Computed values

Within DFT-r2SCAN, the (111) facet of C15b YMgNi4 (top layer Mg, then 3 Ni) is found to have a vacuum work function of 3.14 eV.